Calculations on TiVGaAl [Pmmm, no. 47] with rMS-RPBEl yield a unit cell volume (4 atoms) of 59.96 Å³.
With DFT (r2SCAN), we obtain for CsB2AsO6 [Pna21, no. 33] a unit-cell volume of 624.0 Å³ and a number of formula units Z of 4.
Calculations on TaSi2C3 [P3m1, no. 156] with PET-OMat-S (machine-learned potential) yield a volume of the unit cell (6 atoms) of 70.47 Å³ and a volume per atom of 11.75 Å³.
With optB86b-vdW, we obtain for Y3C [Immm, no. 71] a cell volume (8 atoms) of 199.0 Å³ and a volume per atom of 24.88 Å³.
Calculations on TaW2NbC3 [Cm] with DFT (r2SCAN) yield a unit-cell volume (Z = 2) of 165.2 Å³.
With AM05, we obtain for Ir2NiSn [P4/mmm, no. 123] a cell volume V (4 atoms) of 57.54 Å³.
With DFT (r2SCAN), we obtain for NbFeNiIr [Pmmm, no. 47] a conventional cell volume (Z = 1) of 53.56 Å³.
Calculations on SmRh5 [F-43m, no. 216] with DFT-PBE yield a unit cell volume (Z = 4) of 402.7 Å³.
Calculations on PdRu3 [Imm2] with DFT-PBEsol yield a unit cell volume (8 atoms) of 108.8 Å³.
Calculations on As2S [Cmcm, no. 63] with r2SCAN+rVV10 yield a unit cell volume of 305.9 Å³ and a number of atoms in the cell of 12.
Calculations on SnNi3 [Pmmn] with DFT (LDA) yield a unit cell volume of 97.28 Å³ and a number of formula units Z of 2.
Calculations on beta-HfB2O5 with hybrid DFT (HSE06) yield a volume of the unit cell (Z = 4) of 271.0 Å³ and a volume per atom of 8.470 Å³.